DFT results

| crystal | space group | case | method | result |
|---|---|---|---|---|
| SrCaPd₂H₄ | P4/mmm | - | PBEsol, harmonic | lowest non-acoustic phonon frequency at Γ using the PBEsol functional (negative values denote imaginary modes) 87 cm^-1; ω_max(Γ) (PBEsol, no NAC) 1114 cm^-1; lowest phonon frequency at cell-doubling q-points (PBEsol, negative if imaginary) 52 cm^-1; PBEsol minimum phonon frequency ω_min (negative if imaginary, otherwise set to 0) 0 cm^-1; upper edge of the PBEsol phonon spectrum 1114 cm^-1; ⟨ωph⟩ from PBEsol 478 cm^-1 |
| TiTaVC3 | I4mm | on the lattice of TiTaNbC3 | GGA-PBEsol | average nearest-neighbour interatomic distance 2.133 angstrom; mean distance between the vanadium site and the 6 closest atoms 2.189 angstrom |
| MnRhAs | F-43m | - | GGA-PBE | enthalpy of formation -0.22 eV atom⁻¹ |
| SrGeN₂ | I4̄m2 | - | r²SCAN | enthalpy of formation -0.48 eV atom⁻¹ |